Calculated properties

Within WC, Au2Pt4CdMg5 (I4/mmm, #139) (external pressure of 15 GPa) (remark: doubtful) is found to have a density of states within about 0.4 eV of the Fermi level of 0.229 states/eV per atom. Ga2O3(100) [C2/m] grown on SnO2(101) [P4_2/mnm] was studied in r2SCAN+rVV10 with HSE06 band edges, where its valence offset (film less substrate) equals 0.0917 eV and its conduction offset (film less substrate) equals 1.41 eV. Zn3Y (Pnma, #62) was studied in r2SCAN, where its resistivity at 300 K (a) equals 33 μΩ cm, its resistivity at 300 K (b) equals 30 μΩ cm and its resistivity at 300 K (c) equals 51 μΩ cm. Within r2SCAN, Al8Cu4Eu (I4/mmm, #139) is found to have a shear modulus of 74.9 GPa, a Young's modulus of 182 GPa, a Poisson ratio of 0.22, a density of 5.23 g/cm³, a hydrostatic bulk modulus of 107 GPa and a universal anisotropy index of 0.01.